Simulation summary

At the PBEsol+DMFT level, LaMnCoP2 (space group I-4m2) (on the lattice of SrMnCoP2) shows a γ of 11.245 mJ/(mol K²).
At the r²SCAN level, Ti$_{2}$Ni (space group I4/mcm) shows an energy above hull (E$_{hull}$) of 10 meV/atom, an atomisation energy per atom of 4.94 eV per atom, a N(E$_{F}$) of 0.97 per eV per atom, an unrenormalised electronic heat capacity coefficient of 6.90 mJ/(mol K²) and a crystallographic density D$_{x}$ of 5.72 g/cm^3.
According to PBEsol+DMFT, Ta$_{2}$FeSi$_{2}$ (space group P4/mbm) has a γ of 2.055 mJ/(mol K²).
According to r²SCAN, Sc$_{3}$Nb (space group I4/mmm) has an energy above hull (E$_{hull}$) of 143 meV/atom, an atomisation energy per atom of 4.49 eV per atom, a N(E$_{F}$) of 0.79 per eV per atom, an unrenormalised electronic heat capacity coefficient of 7.44 mJ/(mol K²) and a crystallographic density D$_{x}$ of 4.26 g/cm^3.